DFT results

Ga₃Ge₈K₃Sn₁₂ [Pm-3n, #223] / r2SCAN / atomic volume 29.6 Å³/atom